DFT results

- Rh6Sc5Ti (Cmmm, No. 65): DFT (r2SCAN) absorption of a small sphere in water (400 to 700 nm) 18 μm²/μm³, absorption of a small sphere in water (700 to 1350 nm) 6.1 μm²/μm³
- HfLa2O5 (Cmcm, No. 63), absolute temperature 300 K: DFT (r2SCAN) frequency below which heat is carried in 100 nm grains (50%) 71 cm-1, frequency below which heat is carried in 100 nm grains (90%) 212 cm-1
- half-Heusler RhSbZr: DFT (r2SCAN) elastic constant (C11) 238 GPa, elastic constant (C12) 105 GPa, elastic constant (C44) 71.2 GPa
- Li3Al2 (R-3m), (01-12) surface, ending in half a plane of Li over Li and Al: DFT (r2SCAN) surface energy 0.87 J/m2
- AuCaF6 (P-1, No. 2): r2SCAN shifted to the HSE06 gap computed onset above band gap 0.00 eV, onset of direct absorption at 10 per μm 2.52 eV, direct absorption at 589 nm 0.00 per μm, efficiency of an ideal solar cell 0.5 μm thick by direct absorption 7.4 %
- NbW3Se6Te2 (P-6m2), -1.6% uniaxial strain along [1-100]: rev-vdW-DF2 density of states within about 0.4 eV of the Fermi level 0.255 states/eV per atom, energy relative to the unstrained cell 1.822 meV/atom, uniaxial stress, positive in tension -1.698 GPa
- RuAl0.5Hf0.5 (Pm-3m, No. 221), random mixed crystal: DFT (r2SCAN) volume 15.1 Å³/atom
- CoGa4 (Im-3m): DFT (r2SCAN) shear modulus 50.5 GPa, Young's modulus 128 GPa, Poisson ratio 0.27, density 6.73 g/cm³, hydrostatic bulk modulus 93.0 GPa, universal anisotropy index 0.01
- NbP2Ti (P-3m1, No. 164): DFT (r2SCAN) resistivity times mean free path along worst axis 31.5 ×10⁻¹⁶ Ω m²
- AgAu2Nb (R3m, No. 160), (11-20) surface plane, film thickness 5.8 Å: DFT (PBEsol) density of states within about 0.2 eV of the Fermi level 0.868 states/eV per atom
- Os2Si2Y (I4/mmm, No. 139): DFT (r2SCAN) reflectance (450 nm) 37 %, reflectance (550 nm) 37 %, reflectance (633 nm) 41 %, reflectance (650 nm) 43 %
- O6Si2W (C2/c, No. 15): r2SCAN+U formation energy -2.66 eV/atom